First-principles data

Calculations on tetragonal Au1 Ba1 Ge2 Zn1 [I-4m2, tetragonal] with r²SCAN (remark: metallic, and in good metals electrons carry most of the heat) yield a speed of longitudinal sound waves of 3.60 km/s and a minimal lattice thermal conductivity (k_min) of 0.52 W m-1 K-1.

Calculations on tetragonal Gd5 O1 Sn3 [I4/mcm, tetragonal] with r²SCAN yield a rigidity modulus of 42.9 GPa, a modulus of elasticity of 106 GPa, a ν of 0.24, a ρ of 8.09 g/cm³, a B of 67.4 GPa and a universal anisotropy index A^U of 0.14.

With r²SCAN+U, we obtain for La2Cu2O5 [Pbam] a maximum local magnetic moment of 0.59 μB, a μ_0M_s of 0.00 T and a lowest energy among non-FM spin configurations, referenced to FM of -158.7 meV per magnetic atom.

With r²SCAN, we obtain for rhombohedral C1 O1 Zr6 [R32, rhombohedral] a density of states at the Fermi level of 0.87 per eV per atom.